Calculated properties

formula & symmetry & case & theory & remark & result \\
\hline
YAuSe₂ & R3̄m & - & EV93 & - & relative permittivity εr (electronic contribution, averaged over directions) 6.133; directionally averaged long-wavelength refractive index 2.477; double refraction (ne − no) 0.478 \\
ScInZnSe3 & Cmcm & +2% biaxial strain in the (010) plane, other dimensions held & DFT-r2SCAN & - & relative permittivity εr (electronic contribution, averaged over directions) 8.410; directionally averaged long-wavelength refractive index 2.900 \\
CsRbNaAlH₆ & F4̄3m & - & HLE16 & - & relative permittivity εr (electronic contribution, averaged over directions) 2.897; directionally averaged long-wavelength refractive index 1.702; double refraction (ne − no) 0.000 \\
MgTe & F-43m & - & DFT-r2SCAN & - & relative permittivity εr (electronic contribution, averaged over directions) 4.959; directionally averaged long-wavelength refractive index 2.227; double refraction (ne − no) 0.000 \\
TiGeO₄ & I4̄m2 & -2.4% (110) biaxial strain & r²SCAN+D3(BJ) & - & relative permittivity εr (electronic contribution, averaged over directions) 4.843; directionally averaged long-wavelength refractive index 2.201 \\
Cs₂GeF₂Cl₄ & I4/mmm & +2% (001) biaxial strain & DFT-PBEsol & - & relative permittivity εr (electronic contribution, averaged over directions) 2.569; directionally averaged long-wavelength refractive index 1.603; double refraction (ne − no) -0.064 \\
InGa₃Al₂N₆ & C222 & - & r²SCAN+D3(BJ)-ATM & - & relative permittivity εr (electronic contribution, averaged over directions) 5.298; directionally averaged long-wavelength refractive index 2.302 \\
Ba2BiCl & R-3m & - & DFT-PBEsol & doubtful & relative permittivity εr (electronic contribution, averaged over directions) 8.530; directionally averaged long-wavelength refractive index 2.921 \\